Computed values

RhCoSr2O5 (space group Cmc21) was studied in r2SCAN+U, where its m_e* equals 8.80 m_0. Within r2SCAN+rVV10, PuNa2SbSe4 (space group P2/m) is found to have a m_e* of 8.80 m_0. ThRb2I4Cl2 (space group C2/m) was studied in r2SCAN+rVV10, where its m_e* equals 2.00 m_0. SnMnF4 (space group I41md) was studied in r2SCAN+U, where its m_e* equals 2.00 m_0. Within r2SCAN, Rb4Y3PuO8 (space group R-3m) is found to have a m_e* of 0.61 m_0. Within r2SCAN, RuRa3NaO6 (space group R-3c) is found to have a m_e* of 19.00 m_0. Al6P5As (space group P-4m2) was studied in r2SCAN, where its m_e* equals 0.32 m_0. C4H6N2Se2Ge (space group Pmmn) was studied in r2SCAN+D3(BJ) (remark: doubtful), where its m_e* equals 1.14 m_0.